r2SCAN + spin-orbit coupling predicts that C<sub>5</sub>H<sub>11</sub>GdO<sub>8</sub> [P2<sub>1</sub>/m] has a spin magnetisation of 0.35 T.
r2SCAN gives CuSO4 [Pnma] (at 300 K) a phonon thermal conductivity of 2.5 W m-1 K-1, a lattice thermal conductivity κ<sub>l</sub> in the absence of isotopic disorder of 2.5 W m-1 K-1, a polycrystalline lattice thermal conductivity (100 nm grain size) of 2.1 W m-1 K-1, a lattice thermal diffusivity (D<sub>lat</sub>) of 1.0 mm²/s, an isochoric heat capacity Cv of 2.40 MJ/(m³ K) and an anharmonic phonon linewidth as a percentage of phonon frequency (weighted by heat capacity) of 3.0.
HSE06+D3 gives Au<sub>3</sub>Ga(NO<sub>2</sub>)<sub>4</sub>(NO<sub>3</sub>)<sub>16</sub> [P-1] a heat of formation of -0.20 eV per atom.
a dielectric-dependent hybrid + spin-orbit coupling predicts that the Ba<sub>0.5</sub>Sr<sub>0.5</sub>Sn<sub>0.25</sub>Ge<sub>0.75</sub>O<sub>3</sub>/KNbO<sub>3</sub> heterojunction on a (001) Ba<sub>0.5</sub>Sr<sub>0.5</sub>Sn<sub>0.25</sub>Ge<sub>0.75</sub>O<sub>3</sub> substrate has a valence band step from the second layer to the first layer of 0.238 eV, a computed energy gap of the first layer of 2.25 eV and a computed energy gap of the second layer of 2.97 eV.
r2SCAN with HSE06 band edges predicts that a S-on-Si antisite defect in Ag<sub>2</sub>HgSiS<sub>4</sub> [Pmn2<sub>1</sub>] has a zero-phonon transition energy for electron capture by the q = +1 defect of 1.00 eV, a Franck-Condon shift d<sub>FC</sub> for capture of an electron by a center of charge +1 of 0.28 eV, a ⟨ħω⟩ (e⁻ capture, initial q = +1) of 29 meV, a classical nonradiative multiphonon (NMP) barrier for electron capture in charge state +1 of 0.45 eV, an emission peak energy for radiative electron capture in charge state +1 of 0.72 eV and an emission bandwidth at 300 K for electron capture by a center of charge +1 of 0.30 eV.
r2SCAN gives Pd<sub>8</sub>Ga [I4/mmm] a stiffness coefficient c<sub>11</sub> of 264 GPa, a stiffness coefficient c<sub>12</sub> of 117 GPa, a stiffness coefficient c<sub>13</sub> of 169 GPa, a stiffness coefficient c<sub>33</sub> of 213 GPa, a stiffness coefficient c<sub>44</sub> of 71.3 GPa and a stiffness coefficient c<sub>66</sub> of 18.9 GPa.
r2SCAN with HSE06 band edges predicts that the Bi self-interstitial in Bi<sub>7</sub>Ta<sub>3</sub>O<sub>18</sub> [P1] (growth conditions giving the lowest defect formation energy) (remark: further charges may be stable) has a defect formation energy at mid-gap of 1.72 eV.
r2SCAN predicts that SrPd2Pt [R-3m] has a ρλ product along the least favorable axis of 25.6 ×10⁻¹⁶ Ω m².